Computed values

Within r2SCAN, Ti3Sn7O20 (Cmmm) is found to have a formation energy per atom of -2.28 eV per atom.
Within SevenNet-0+D3(BJ) (machine-learned potential), Cl6 Li2 Pt1 (Fm$\bar{3}$m, #225) is found to have a formation energy per atom of -1.05 eV per atom.
Within r2SCAN, Ca2 Pd2 Zn3 (C2/m, #12) is found to have a formation energy per atom of -0.57 eV per atom.
CaZn7Te8O32 (C2) was studied in r2SCANh, where its formation energy per atom equals -1.33 eV per atom.
Ba1 Ca6 Sr10 (P$\bar{3}$1m, #162) was studied in r2SCAN, where its formation energy per atom equals 0.05 eV per atom.
LaAsO3 (P21/m) was studied in r2SCAN, where its formation energy per atom equals -2.66 eV per atom.
F1 N1 Zr1 (P2$_1$/c, #14) was studied in r2SCAN, where its formation energy per atom equals -2.84 eV per atom.
Al2 Pt1 V1 (P4/mmm, #123) was studied in r2SCAN, where its formation energy per atom equals -0.73 eV per atom.